DFT results

* ordered Ta1.5Nb1.5Sn in Pmm2, no. 25: r²SCAN unscreened plasma energy of free electrons 3.44 eV, least unscreened plasma energy over polarisations 3.33 eV, lowest plasmon 19.29 eV, sunlight absorbed by an opaque piece 42 %, daylight through a 10 nm film 19 %, width of hyperbolic range 0.00 eV
* NbScH4 in P4/mmm, no. 123: r²SCAN unscreened plasma energy of free electrons 2.76 eV, least unscreened plasma energy over polarisations 2.08 eV, lowest plasmon 10.67 eV, sunlight absorbed by an opaque piece 47 %, daylight through a 10 nm film 34 %, width of hyperbolic range 0.00 eV
* La2Pd4BiAs3 in P-4m2: r²SCAN unscreened plasma energy of free electrons 3.34 eV, least unscreened plasma energy over polarisations 2.51 eV, lowest plasmon 12.95 eV, sunlight absorbed by an opaque piece 47 %, daylight through a 10 nm film 30 %, width of hyperbolic range 0.00 eV
* Y2B3C in Pmm2, no. 25: r²SCAN unscreened plasma energy of free electrons 4.83 eV, least unscreened plasma energy over polarisations 4.37 eV, lowest plasmon 18.58 eV, sunlight absorbed by an opaque piece 53 %, daylight through a 10 nm film 39 %, width of hyperbolic range 0.00 eV
* Zn2PtBa in R-3m, no. 166: r²SCAN unscreened plasma energy of free electrons 4.72 eV, least unscreened plasma energy over polarisations 2.39 eV, lowest plasmon 10.17 eV, plasmonic quality −ε1/ε2 at 633 nm 0.55, sunlight absorbed by an opaque piece 41 %, daylight through a 10 nm film 42 %
* ordered ScTa0.5Nb0.5C2 in P2/m, no. 10: r²SCAN unscreened plasma energy of free electrons 3.45 eV, least unscreened plasma energy over polarisations 3.33 eV, sunlight absorbed by an opaque piece 50 %, daylight through a 10 nm film 30 %, mean interband ε2 from 800 to 2500 nm 26
* IrNi3B2 in C2/m, no. 12: r²SCAN unscreened plasma energy of free electrons 4.00 eV, least unscreened plasma energy over polarisations 2.98 eV, lowest plasmon 23.08 eV, plasmonic quality −ε1/ε2 at 633 nm 0.17, sunlight absorbed by an opaque piece 41 %, daylight through a 10 nm film 27 %
* LaSrGe4 in I-4m2, no. 119: r²SCAN unscreened plasma energy of free electrons 3.56 eV, least unscreened plasma energy over polarisations 2.98 eV, lowest plasmon 13.52 eV, plasmonic quality −ε1/ε2 at 633 nm 0.01, sunlight absorbed by an opaque piece 44 %, daylight through a 10 nm film 28 %
* Ni3Cu2Ge2 in R-3m: r²SCAN unscreened plasma energy of free electrons 5.66 eV, least unscreened plasma energy over polarisations 4.10 eV, lowest plasmon 16.99 eV, plasmonic quality −ε1/ε2 at 633 nm 0.01, sunlight absorbed by an opaque piece 40 %, daylight through a 10 nm film 30 %
* Sc2IrZn16 in R3m: r²SCAN unscreened plasma energy of free electrons 3.23 eV, least unscreened plasma energy over polarisations 3.03 eV, lowest plasmon 13.28 eV, plasmonic quality −ε1/ε2 at 633 nm 0.10, sunlight absorbed by an opaque piece 36 %, daylight through a 10 nm film 22 %
* TlPdNd in P-62m, no. 189: r²SCAN unscreened plasma energy of free electrons 3.37 eV, least unscreened plasma energy over polarisations 2.83 eV, lowest plasmon 11.17 eV, sunlight absorbed by an opaque piece 44 %, daylight through a 10 nm film 26 %, width of hyperbolic range 0.00 eV
* Rh5Sc3B2 in P4/mbm, no. 127: r²SCAN unscreened plasma energy of free electrons 3.66 eV, least unscreened plasma energy over polarisations 2.71 eV, lowest plasmon 13.32 eV, plasmonic quality −ε1/ε2 at 633 nm 0.01, sunlight absorbed by an opaque piece 46 %, daylight through a 10 nm film 32 %
* In2RhZr in Cmcm, no. 63: r²SCAN unscreened plasma energy of free electrons 3.27 eV, least unscreened plasma energy over polarisations 2.21 eV, lowest plasmon 14.01 eV, plasmonic quality −ε1/ε2 at 633 nm 0.05, sunlight absorbed by an opaque piece 42 %, daylight through a 10 nm film 20 %
* PtNi4Ti in F-43m, no. 216: r²SCAN unscreened plasma energy of free electrons 3.04 eV, plasmonic quality −ε1/ε2 at 633 nm 0.16, sunlight absorbed by an opaque piece 34 %, daylight through a 10 nm film 15 %, mean interband ε2 from 800 to 2500 nm 68
* BaSr in P-6m2: r²SCAN unscreened plasma energy of free electrons 1.52 eV, least unscreened plasma energy over polarisations 1.33 eV, lowest plasmon 4.41 eV, width of clear window above plasmon 0.19 eV, plasmonic quality −ε1/ε2 at 633 nm 0.13, sunlight absorbed by an opaque piece 47 %
* Mg5AgAu6 in Immm: r²SCAN unscreened plasma energy of free electrons 7.68 eV, least unscreened plasma energy over polarisations 7.38 eV, plasmonic quality −ε1/ε2 at 633 nm 1.8, sunlight absorbed by an opaque piece 15 %, daylight through a 10 nm film 25 %, width of hyperbolic range 0.00 eV
* ZnPt2Ca2 in C2/c, no. 15: r²SCAN unscreened plasma energy of free electrons 3.34 eV, least unscreened plasma energy over polarisations 2.72 eV, lowest plasmon 10.76 eV, plasmonic quality −ε1/ε2 at 633 nm 0.00, sunlight absorbed by an opaque piece 46 %, daylight through a 10 nm film 35 %
* Ta6SnSb in Pm-3: r²SCAN unscreened plasma energy of free electrons 3.33 eV, sunlight absorbed by an opaque piece 44 %, daylight through a 10 nm film 19 %, mean interband ε2 from 800 to 2500 nm 35
* PtNiSc2 in P4/mmm, no. 123: r²SCAN unscreened plasma energy of free electrons 6.48 eV, least unscreened plasma energy over polarisations 6.30 eV, lowest plasmon 12.93 eV, plasmonic quality −ε1/ε2 at 633 nm 0.34, sunlight absorbed by an opaque piece 39 %, daylight through a 10 nm film 48 %
* Hf2Y2N3 in C2/m, no. 12: r²SCAN unscreened plasma energy of free electrons 2.70 eV, least unscreened plasma energy over polarisations 2.15 eV, lowest plasmon 13.43 eV, plasmonic quality −ε1/ε2 at 633 nm 0.18, sunlight absorbed by an opaque piece 51 %, daylight through a 10 nm film 44 %
* Rh7Y3As4 in C2/m, no. 12: r²SCAN unscreened plasma energy of free electrons 2.62 eV, least unscreened plasma energy over polarisations 2.18 eV, lowest plasmon 17.02 eV, sunlight absorbed by an opaque piece 46 %, daylight through a 10 nm film 24 %, width of hyperbolic range 0.00 eV
* ZrTi6Sb6 in P6/mmm: r²SCAN unscreened plasma energy of free electrons 2.86 eV, least unscreened plasma energy over polarisations 2.80 eV, lowest plasmon 17.49 eV, sunlight absorbed by an opaque piece 47 %, daylight through a 10 nm film 24 %, width of hyperbolic range 0.00 eV
* PtRhNb14 in Cmmm, no. 65: r²SCAN unscreened plasma energy of free electrons 5.36 eV, least unscreened plasma energy over polarisations 4.67 eV, lowest plasmon 11.30 eV, plasmonic quality −ε1/ε2 at 633 nm 0.44, sunlight absorbed by an opaque piece 30 %, daylight through a 10 nm film 18 %
* Pd2PtAg2Au2 in C2/m: r²SCAN unscreened plasma energy of free electrons 4.23 eV, least unscreened plasma energy over polarisations 3.91 eV, plasmonic quality −ε1/ε2 at 633 nm 0.56, sunlight absorbed by an opaque piece 34 %, daylight through a 10 nm film 26 %, width of hyperbolic range 0.00 eV
* PtPdSb4 in P21/c, no. 14: r²SCAN unscreened plasma energy of free electrons 2.19 eV, least unscreened plasma energy over polarisations 2.11 eV, lowest plasmon 16.69 eV, sunlight absorbed by an opaque piece 42 %, daylight through a 10 nm film 12 %, width of hyperbolic range 0.00 eV
* Pd9Ti2Sb in P4/mmm, no. 123: r²SCAN unscreened plasma energy of free electrons 2.42 eV, least unscreened plasma energy over polarisations 1.78 eV, sunlight absorbed by an opaque piece 37 %, daylight through a 10 nm film 12 %, width of hyperbolic range 0.00 eV, mean interband ε2 from 800 to 2500 nm 46
* YMgSi in P-62m: r²SCAN unscreened plasma energy of free electrons 1.95 eV, least unscreened plasma energy over polarisations 1.64 eV, lowest plasmon 14.18 eV, sunlight absorbed by an opaque piece 52 %, daylight through a 10 nm film 21 %, width of hyperbolic range 0.00 eV
* Rh4La3P4 in Immm, no. 71: r²SCAN unscreened plasma energy of free electrons 2.34 eV, least unscreened plasma energy over polarisations 2.22 eV, lowest plasmon 15.57 eV, sunlight absorbed by an opaque piece 53 %, daylight through a 10 nm film 27 %, width of hyperbolic range 0.00 eV
* In7Au4Mg3 in C2/m, no. 12: r²SCAN unscreened plasma energy of free electrons 5.92 eV, least unscreened plasma energy over polarisations 5.39 eV, lowest plasmon 11.14 eV, plasmonic quality −ε1/ε2 at 633 nm 1.2, sunlight absorbed by an opaque piece 19 %, daylight through a 10 nm film 16 %
* Y4C2O in Imma, no. 74: r²SCAN unscreened plasma energy of free electrons 1.46 eV, least unscreened plasma energy over polarisations 1.34 eV, lowest plasmon 13.38 eV, sunlight absorbed by an opaque piece 66 %, daylight through a 10 nm film 51 %, width of hyperbolic range 0.00 eV
* PdNiNb in Cmcm, no. 63: r²SCAN unscreened plasma energy of free electrons 4.77 eV, least unscreened plasma energy over polarisations 3.47 eV, lowest plasmon 11.20 eV, sunlight absorbed by an opaque piece 40 %, daylight through a 10 nm film 16 %, width of hyperbolic range 0.00 eV
* GaAgCa2N in P21/m, no. 11: r²SCAN unscreened plasma energy of free electrons 3.29 eV, least unscreened plasma energy over polarisations 2.23 eV, lowest plasmon 10.75 eV, plasmonic quality −ε1/ε2 at 633 nm 0.28, sunlight absorbed by an opaque piece 47 %